1. Ca₂ScHfAs₄ (P2/m): r2SCAN elastic constant C11 124 GPa, elastic constant C12 39.0 GPa, elastic constant C13 53.3 GPa, elastic constant C22 125 GPa, elastic constant C23 53.4 GPa, elastic constant C33 114 GPa